{"formula": "hexagonal Ti2FeSb3", "sg": "P6_3/mmc", "xc": "r2SCAN", "cell volume (12 atoms) [Å³]": 253.0, "volume per atom [Å³]": 21.08}
{"formula": "trigonal PdTeSe", "sg": "P3m1", "xc": "rev-vdW-DF2", "unit cell volume [Å³]": 205.8, "number of formula units Z": 3, "volume per atom [Å³]": 22.87}
{"formula": "tetragonal Zr4RhMn", "sg": "I422", "xc": "PBEsol", "volume of the unit cell (Z = 2) [Å³]": 227.4}
{"formula": "CaMgSiO4 olivine", "xc": "r²SCAN, at 300 K with vibrations", "unit cell volume (28 atoms) [Å³]": 344.7}
{"formula": "orthorhombic ZrTiGe2Si2", "sg": "F222", "xc": "revTPSS", "unit-cell volume [Å³]": 380.7, "number of formula units Z": 4}
{"formula": "olivine LiFePO4", "xc": "PBE+U", "cell volume [Å³]": 302.4, "number of atoms in the cell": 28}
{"formula": "orthorhombic MgBeS2", "sg": "Pna2_1", "xc": "r²SCAN+rVV10", "unit cell volume [Å³]": 289.0, "number of atoms in the cell": 16}
{"formula": "hexagonal Mn3Al", "sg": "P6_3/mmc", "xc": "r2SCAN", "cell volume (8 atoms) [Å³]": 115.9}